Zr-Sn compound ZrSn (space group #63)
functional: PET-OMat-S (machine-learned potential)
unit-cell volume (Z = 4): 186.9 Å³

YBiGeO5 (space group #61)
functional: r²SCAN
unit-cell volume (Z = 8): 904.3 Å³
volume per atom: 14.13 Å³

strontium beryllium nitride SrBe2N2 (space group #140)
functional: r²SCAN
unit-cell volume (Z = 4): 237.0 Å³

Ti2GeN (space group #166)
functional: r²SCAN
unit-cell volume (hexagonal axes): 155.4 Å³
number of atoms in the cell: 12
volume per atom: 12.95 Å³

lanthanum nickel oxide LaNiO3 (space group #140)
functional: r2SCAN+U
unit-cell volume (Z = 4): 226.8 Å³
volume per atom: 11.34 Å³

tin telluride SnTe (space group #36)
functional: DFT-LDA
unit-cell volume: 242.9 Å³
number of atoms in the cell: 8

Cd-Au-Ag compound Cd5AuAg2 (space group #71)
functional: HSE12s
unit-cell volume: 314.7 Å³
number of formula units Z: 2

yttrium aluminum oxide YAlO3 (space group #167)
functional: MS2
unit-cell volume (hexagonal axes, Z = 6): 303.6 Å³

copper sulfide Cu9S5 (space group #166)
functional: r²SCAN
unit-cell volume (hexagonal axes): 617.8 Å³
number of atoms in the cell: 42
volume per atom: 14.71 Å³

strontium titanium nitride SrTiN2 (space group #129)
functional: AM05
unit-cell volume (8 atoms): 114.5 Å³

CdZn2HgSe2Te2 (space group #35)
functional: GGA-PBE
unit-cell volume: 476.0 Å³
number of formula units Z: 2

calcium zinc silicide CaZnSi (space group #109)
functional: r²SCAN
unit-cell volume: 252.9 Å³
number of formula units Z: 4

indium chloride InCl (space group #225)
functional: GGA-PBEsol
unit-cell volume (8 atoms): 246.6 Å³
volume per atom: 30.82 Å³

Ag-Cu-Al compound Ag3CuAl2 (space group #156)
functional: GGA-PBEsol
unit-cell volume: 93.57 Å³
number of atoms in the cell: 6

HfIr2Ga (space group I4/mmm)
functional: r2SCAN+SOC
unit-cell volume (8 atoms): 124.5 Å³

cesium gold bromide CsAu2Br3 (space group #63)
functional: GGA-PBE
unit-cell volume (24 atoms): 871.2 Å³

Zr2AlGe2 (space group Pmmn)
functional: r²SCAN
unit-cell volume: 184.8 Å³
number of atoms in the cell: 10

Ti2GaGe3 (space group Pm)
functional: r²SCAN
unit-cell volume (Z = 1): 95.32 Å³

ordered InAs0.5Sb0.5 (space group #26)
functional: PET-OMat-S (machine-learned potential)
unit-cell volume (8 atoms): 264.3 Å³

scandium gallium nitride Sc3GaN4 (space group #47)
functional: DFT-LDA
unit-cell volume: 83.85 Å³
number of formula units Z: 1

Pd-Au-Cu-Sn compound Pd2AuCuSn4 (space group #164)
functional: r²SCAN
unit-cell volume (8 atoms): 162.5 Å³

scandium bismuth telluride Sc2BiTe (space group #194)
functional: r²SCAN
unit-cell volume: 212.0 Å³
number of formula units Z: 2

hafnium telluride Hf2Te (space group #139)
functional: DFT-LDA
unit-cell volume: 124.7 Å³
number of atoms in the cell: 6
volume per atom: 20.78 Å³

Li2MnCoAs2 (space group P-4m2)
functional: MACE-MPA-0 (machine-learned potential)
unit-cell volume: 90.21 Å³
number of atoms in the cell: 6